* monoclinic TlCu₂ICl₂ [P2₁/m, no. 11]: r2SCAN+rVV10 energy above the convex hull 0.0 meV per atom, atomization energy per atom 3.14 eV per atom, ρ_calc 5.98 g/cm3, DFT+SOC formation energy -0.656 eV per atom